First-principles data

r²SCAN run on LaMn2Al2C (P4/mmm) finished: ⟨V_Bader⟩(La) = 21.9 Å³, ⟨V_Bader⟩(Mn) = 15.0 Å³, ⟨V_Bader⟩(Al) = 16.9 Å³, ⟨V_Bader⟩(C) = 12.8 Å³
r2SCAN+U+rVV10 run on NiO2 (R-3m) finished: E_form = -0.7 eV atom⁻¹
r2SCAN+U run on La3NiAl2O9 (P321) finished: La 5d orbital occupancy per atom = 1.1, normalized first moment of the occupied La 5d projected density of states about EF = -3.19 eV, La 4f orbital occupancy per atom = 0.2, normalized first moment of the occupied La 4f projected density of states about EF = -2.26 eV, Ni 3d orbital occupancy per atom = 8.0, normalized first moment of the occupied Ni 3d projected density of states about EF = -3.72 eV
r²SCAN run on Rh3Sn2Ge (Cmcm) finished: calculated energy gap including spin-orbit interaction = 0.00 eV
HSE06 + spin-orbit coupling run on AgInS2 (R-3m), holes finished: Seebeck coefficient S at T = 300 K and doping concentration 1e+18 cm⁻³ = 677 μV/K, Seebeck coefficient S at T = 300 K and doping concentration 1e+19 cm⁻³ = 479 μV/K, Seebeck coefficient S at T = 300 K and doping concentration 1e+20 cm⁻³ = 280 μV/K, Seebeck coefficient S at T = 300 K and doping concentration 1e+21 cm⁻³ = 91 μV/K
GGA-PBEsol run on GeSi3 (Pmmn) finished: atomic volume = 21 A^3/atom
r²SCAN run on Y2Pt6P (R-3m) finished: modulus of rigidity (G) = 65.5 GPa, Young's modulus = 176 GPa, Poisson ratio (ν) = 0.34, theoretical density = 14.6 g/cc, bulk modulus B = 187 GPa, universal anisotropy = 0.26
vdW-DF2 run on K2NaNbO4(100) surface (I-4), d_slab = 11.4 Å finished: E_vac − E_CBM = 1.8 eV
r²SCAN run on Sc2ZrIn(100) surface (I-4m2), d_slab = 8.7 Å finished: mean nearest-neighbour (NN) spacing = 3.041 Å, vertical distance between the film's topmost and bottommost nuclei = 6.592 Å, shortest interatomic distance = 3.028 Å
r²SCAN run on Ca2MgPt3Si4 (P-4m2) finished: elastic constant C11 = 172 GPa, elastic constant C12 = 66.5 GPa, elastic constant C13 = 99.7 GPa, elastic constant C33 = 186 GPa, elastic constant C44 = 50.8 GPa, elastic constant C66 = 33.3 GPa
r²SCAN run on LiPuIr (P4/nmm) finished: E_form = -0.5 eV atom⁻¹
r²SCAN run on Ag3Al5S9 (C2) finished: r2SCAN electronic dielectric constant = 5.17
r2SCAN + spin-orbit coupling run on BaSr3Sb2O (I4mm) (remark: The undoped crystal's own electrons and holes change the coefficient by 10 μV/K or more up to 10¹⁸ per cm³ at 900 K, and the second set's often at heavier doping and lower temperature too. Those values hang on the gap, and on giving electrons and holes the same relaxation time. r2SCAN usually makes a gap too narrow. HSE06 gives these bands a gap of 1.13 eV) finished: undoped Seebeck coefficient at 600 K = -154 μV/K, undoped Seebeck coefficient at 900 K = -147 μV/K
r2SCAN with HSE06 band edges run on InP(110)–PdCoO2 interface (remark: this method failed a lab check: a barrier's change between two contacts on one III–V crystal; this method failed a lab check: a barrier's change between two nitrides or other such compounds on Si or Ge) finished: n-SBH = 0.536 eV, p-SBH = 0.800 eV
r2SCAN+SOC run on WMoSTe3 (Pm), neutral missing Mo atom (8-fold site), 24-atom supercell, elemental reference states (remark: doubtful: it includes the strain energy of another functional's geometry) finished: E_form = 2.4 eV
HSE run on 2H-tungsten diselenide, Ta-vacancy pair (Ta_W–V_W) finished: acceptor level (1-/0) above Ev = 0.33 eV, acceptor level (1-/0) below Ec = 1.11 eV, double acceptor level (2-/1-) above Ev = 0.87 eV, double acceptor level (2-/1-) below Ec = 0.58 eV
r²SCAN run on Ruddlesden–Popper Ba3Zr2O7 finished: lattice thermal conductivity along the most conductive direction at 300 K (BTE, r2SCAN) = 3.71 W/mK
r2SCAN+U+rVV10 run on Rb3CaCr2Br9 (P-3m1) finished: E_form = -1.6 eV atom⁻¹
rVV10 run on Si2Te2I (P-1), P-for-Si substitution (next to 1 Si and 3 Te), 1 out of 12 finished: substitutional energy = 1.0 eV
r²SCAN run on Ge7Si3 (R3m), biaxial ε∥ = +0.8%, (11-20) plane finished: softest optical mode frequency at q = 0 (negative if unstable) = 55.02 cm-1
LDA run on LuCo (Cmcm) (remark: doubtful: the average over energy may be far from the value at the Fermi level itself, and can even change the other way) finished: density of electronic states g(E) within roughly 0.2 eV on either side of the Fermi level = 0.971 states/eV per atom
r²SCAN run on Li2CeScSe4 (P2/m) finished: VB effective density of states at 300 K = 1.2e+21 per cm³, VB1–VB2 splitting in the spin channel of the VBM = 1.40 eV, energy separation between the spin-up and spin-down valence-band maxima = 1.44 eV
r²SCAN run on SrMnN2 (P2_1/c) finished: average on-site IFC (Sr) = 95 N/m, average on-site IFC (Mn) = 362 N/m, average on-site IFC (N) = 181 N/m
r2SCAN + spin-orbit coupling run on LaIr4B4 (P4_2/n), electrons (remark: The undoped crystal's own electrons and holes change the coefficient by 10 μV/K or more up to 10²¹ per cm³ at 300 K, up to 10²¹ at 600 K and up to 10²¹ at 900 K, and the second set's often at heavier doping and lower temperature too. Those values, of which some even have their sign reversed, hang on the overlap, and on giving electrons and holes the same relaxation time. r2SCAN can close a real gap. HSE06 gives these bands no gap) finished: Seebeck coefficient S at T = 300 K and doping concentration 1e+18 cm⁻³ = 4 μV/K, Seebeck coefficient S at T = 300 K and doping concentration 1e+19 cm⁻³ = 4 μV/K, Seebeck coefficient S at T = 300 K and doping concentration 1e+20 cm⁻³ = 5 μV/K, Seebeck coefficient S at T = 300 K and doping concentration 1e+21 cm⁻³ = 6 μV/K
r²SCAN run on zinc cyanamide (C2/m) finished: theoretical density = 4.131 g/cc, mean nearest-neighbour (NN) spacing = 1.462 Å, mean interatomic distance between zinc and its 6 nearest neighbouring atoms = 2.173 Å
r2SCAN + spin-orbit coupling run on barium cadmium pyrophosphate (P-1), electrons finished: Seebeck coefficient S at T = 600 K and doping concentration 1e+18 cm⁻³ = -514 μV/K, Seebeck coefficient S at T = 600 K and doping concentration 1e+19 cm⁻³ = -318 μV/K, Seebeck coefficient S at T = 600 K and doping concentration 1e+20 cm⁻³ = -142 μV/K
r2SCAN + spin-orbit coupling run on Y2MgSe4 (I-42d) finished: SOC-induced valence-band spin splitting = 8 meV, valence-band spin-splitting coefficient α = 0.20 eV Å, energy separation of the spin-split conduction bands = 0.00 meV
r²SCAN run on RhPdAl2 (P4/mmm) finished: L* = 74, color coordinate a* = 2, b* = 19, chroma in the CIE L*a*b* colour space = 19
GGA-PBEsol run on SrLiAs (P-6m2) finished: effective mass of electrons = 0.79 m₀
r²SCAN run on WNiRhPt (I-4m2) finished: N(EF) = 0.55 per eV per atom
HSE run on InAlS2 (I4/mcm) finished: calculated energy gap including spin-orbit interaction = 0.00 eV
r²SCAN run on Ba5B4O10F2 (C2/c) finished: frequency of the most intense IR-active phonon = 1353 cm-1, intensity of the strongest IR band = 2655 km/mol, total integrated IR intensity = 13452 km/mol, max. polar LO freq. = 1430 cm-1